Simulation summary

When Ag2InGaSe4 in I-4, tetragonal is calculated with HSE06, the lowest ω_opt(Γ) (< 0 if imaginary) is 30.89 cm^-1.

When TlCr2RhO8 in P-3m1, trigonal is calculated with r2SCAN, the mean atomic volume is 15.8 Å³/atom.